First-principles data

[HSE06] CaHfGa (P4/nmm): unit cell volume = 154.8 Å³, number of formula units Z = 2
[r2SCAN] PtRh2In6 (#164): unit cell volume (Z = 1) = 192.0 Å³
[r²SCAN+rVV10] Ga2Sb2C4N2H16S7 (#15): unit cell volume (132 atoms) = 1766 Å³
[SevenNet-l3i5 (machine-learned potential)] GeSi3O8 (Pmm2): unit cell volume = 202.1 Å³, number of atoms in the cell = 24
[MACE-MPA-0 (machine-learned potential)] Al5N3PAs (Imm2) (remark: doubtful: it relaxed to a cell whose proportions differ from the given one's by over 8%): unit cell volume = 286.6 Å³, number of atoms in the cell = 20
[PET-OMat-S (machine-learned potential)] VTiBa2S6 (#164): unit cell volume = 227.4 Å³, number of atoms in the cell = 10, volume per atom = 22.74 Å³
[MACE-MPA-0 (machine-learned potential)] LuKO2 (#166): unit cell volume (hexagonal axes, Z = 3) = 186.8 Å³, volume per atom = 15.56 Å³
[r2SCAN] InCuS2 (#160): unit cell volume (hexagonal axes, 12 atoms) = 254.9 Å³
[r2SCAN] Mn2ScYGe2C (#8): unit cell volume (14 atoms) = 228.2 Å³, volume per atom = 16.30 Å³
[r²SCAN+rVV10] SnSc2O5 (#15): unit cell volume = 387.8 Å³, number of atoms in the cell = 32
[r2SCAN] RuW (#129): unit cell volume (Z = 4) = 118.7 Å³
[LDA] Ni2GeAs (P-6m2): unit cell volume (Z = 1) = 53.20 Å³
[r2SCAN] YO3H3 (#4): unit cell volume (14 atoms) = 122.2 Å³
[PBE+D3(BJ)] Al3B5Sb8 (#156): unit cell volume (Z = 1) = 325.1 Å³
[r2SCAN] InSc4N5 (#71): unit cell volume (20 atoms) = 234.4 Å³
[PBEsol] InZnF6 (#148): unit cell volume (hexagonal axes) = 331.6 Å³, number of formula units Z = 3, volume per atom = 13.82 Å³